{"formula": "N₅NbTi₄", "sg": "#87", "case": "spin-orbit: if heavy", "xc": "anisotropic Eliashberg theory in r2SCAN", "anisotropic Eliashberg Tc (r2SCAN, with any spin-orbit correction) [K]": 14.6}